First-principles data

compound, symmetry, functional, remark, bulk over shear modulus, longitudinal sound speed [km/s], transverse sound speed [km/s], mean sound speed [km/s], Debye temperature [K], minimum lattice thermal conductivity [W/(m K)], lab value
Mg2SnO4, "Pbam, no. 55", r2SCAN meta-GGA, -, 1.66, 7.37, 4.26, 4.73, 632, 1.8, "Mg2SnO4 (spinel, Fd-3m): longitudinal speed of sound = 6.83 km/s (polycrystal), transverse speed of sound = 3.91 km/s (polycrystal)"
Zr4InSi, "P4/mcc, no. 124", r2SCAN meta-GGA, "metallic, and in good metals electrons carry most of the heat", 1.68, 5.52, 3.18, 3.53, 380, 0.86, -